DFT results

formula  space group  theory  result
Pb2Sn4MgCdTe8  Fmmm  r²SCAN  cell volume 2028 Å³; number of formula units Z 4; volume per atom 31.68 Å³
Cu$_2$SnSb  R$\bar{3}$m  MACE-MPA-0 (machine-learned potential)  cell volume (hexagonal axes, Z = 3) 242.7 Å³